Within r²SCAN, Ti₃RhIr₂ (Cmmm, no. 65) is found to have a second-order elastic constant C11 of 321 GPa, a second-order elastic constant C12 of 202 GPa, a second-order elastic constant C13 of 176 GPa, a second-order elastic constant C22 of 322 GPa, a second-order elastic constant C23 of 175 GPa and a second-order elastic constant C33 of 337 GPa.
Within PET-MAD-S 1.6+D3(BJ) (machine-learned potential), Cd₂MgCaSe₄ (P2/m, no. 10) is found to have a minimum optical phonon frequency ω_min at the Γ point (imaginary modes negative) of 53.75 cm⁻¹.